Computed values

compound	space group	system	functional	result
As4 Cd2 Mg1 Zn1	P2₁	-	r²SCAN	bulk modulus B 60 GPa
Fe1 O7 Ru1 Y2	Imma	-	r2SCAN+U	mean vibrational wavenumber of the Y sublattice 163 1/cm; mean vibrational wavenumber of the Fe sublattice 240 1/cm; mean vibrational wavenumber of the Ru sublattice 255 1/cm; mean vibrational wavenumber of the O sublattice 426 1/cm
Ca2 Rb2 S6 U1	C2/m	-	r2SCAN+rVV10 shifted to the HSE06 gap	long-wavelength refractive index 2.13; electronic dielectric constant 4.52; refractive index at a wavelength of 589 nm 2.28; birefringence Δn at long wavelengths 0.107; birefringence at a wavelength of 589 nm 0.158; energy at which direct absorption first reaches 1 per micrometre 2.90 eV
tetragonal thulium digermanate	-	600 K	r²SCAN	phonon frequency below which 50% of the heat is carried for a grain size of 100 nm 57 1/cm; phonon frequency below which 90% of the heat is carried for a grain size of 100 nm 123 1/cm